r2SCAN+D4 predicts that HfNI (R-3m) has a volume of the conventional unit cell (hexagonal axes) of 375.7 Å³ and a number of atoms in the cell of 18.
DFT-r2SCAN predicts that Au10ZnAg (C2/m) has a volume of the conventional unit cell (Z = 2) of 413.3 Å³.
DFT-r2SCAN gives K2Cu2HfTe4 (potassium copper hafnium telluride) (C2/m) a volume of the conventional unit cell of 511.2 Å³, a number of formula units Z of 2 and a volume per atom of 28.40 Å³.
DFT-PBEsol gives CaSnBi2O8 (calcium tin bismuth oxide) (Imm2) a volume of the conventional unit cell (Z = 4) of 663.6 Å³ and a volume per atom of 13.82 Å³.
DFT-PBEsol gives the Mg-Zr-Ir-Co compound MgZrIrCo (P4/nmm) a volume of the conventional unit cell (Z = 2) of 123.6 Å³.
SevenNet-l3i5 (machine-learned potential) gives the Co-Ir-Ni-Cu compound CoIrNi2Cu8 (I4/mmm) a volume of the conventional unit cell (Z = 2) of 283.5 Å³.
SevenNet-0+D3(BJ) (machine-learned potential) predicts that Cs2TiCl4Br2 (Imm2) has a volume of the conventional unit cell of 571.8 Å³, a number of formula units Z of 2 and a volume per atom of 31.77 Å³.
r2SCAN+D4 gives nitrosyl iodide (Pmc21) a volume of the conventional unit cell (Z = 2) of 212.2 Å³ and a volume per atom of 35.36 Å³.
r2SCAN+rVV10 gives the Y-Pd-Cu-Ga compound Y2PdCu3Ga4 (P-4m2) a volume of the conventional unit cell of 169.1 Å³ and a number of atoms in the cell of 10.
PET-OMat-S (machine-learned potential) predicts that Fe6NiPtB8 (iron nickel platinum boride) (C2) has a volume of the conventional unit cell (Z = 2) of 268.0 Å³.
DFT-r2SCAN predicts that the Cr-Rh-Ni-Ga compound CrRh4NiGa2 (P4/mmm) (remark: doubtful) has a volume of the conventional unit cell (8 atoms) of 106.4 Å³.
PET-MAD-S 1.6 (machine-learned potential) predicts that SnZrS3 (tin zirconium sulfide) (Pnma) has a volume of the conventional unit cell of 503.2 Å³, a number of formula units Z of 4 and a volume per atom of 25.16 Å³.
DFT-PBE gives the Co-Ni-Al compound CoNiAl2 (Cmmm) a volume of the conventional unit cell of 190.1 Å³, a number of formula units Z of 4 and a volume per atom of 11.88 Å³.
HSE06+D3(BJ) gives ZrSn3SSe7 (P3m1) a volume of the conventional unit cell (12 atoms) of 288.5 Å³.
PET-OMat-S (machine-learned potential) predicts that ErV (P-6m2) (remark: doubtful: it relaxed to a cell whose proportions differ from the given one's by over 8%) has a volume of the conventional unit cell of 44.47 Å³ and a number of formula units Z of 1.
DFT-PBE gives Ca2Y2S5 (calcium yttrium sulfide) (C2/m) a volume of the conventional unit cell (Z = 2) of 456.7 Å³.
r2SCAN+rVV10 predicts that Sr2TaCu3P4 (strontium tantalum copper phosphide) (P-3m1) has a volume of the conventional unit cell (20 atoms) of 391.6 Å³ and a volume per atom of 19.58 Å³.
DFT-r2SCAN gives the Sc-Ti-Ir compound ScTi4Ir5 (P4/mmm) a volume of the conventional unit cell of 152.4 Å³ and a number of formula units Z of 1.
DFT-r2SCAN gives LuAl3O6 (Pbca) a volume of the conventional unit cell of 865.6 Å³, a number of atoms in the cell of 80 and a volume per atom of 10.82 Å³.
DFT-r2SCAN predicts that La9O9(O3)(O2)4 (C2/m) has a volume of the conventional unit cell of 1793 Å³, a number of atoms in the cell of 116 and a volume per atom of 15.46 Å³.
DFT-r2SCAN gives the Sr-Cu-Bi compound SrCuBi (P63/mmc) a volume of the conventional unit cell (6 atoms) of 166.1 Å³ and a volume per atom of 27.69 Å³.
MS2 predicts that Zn2MoO4(TeO3) (P21) has a volume of the conventional unit cell of 310.9 Å³, a number of formula units Z of 2 and a volume per atom of 14.13 Å³.
PET-OMat-S (machine-learned potential) gives AgAs3 (silver arsenide) (R-3m) a volume of the conventional unit cell (hexagonal axes, 12 atoms) of 242.0 Å³.
HSE06+D3 predicts that CaHg2Cd2O4(OH)Cl (C2/m) has a volume of the conventional unit cell (Z = 4) of 771.8 Å³.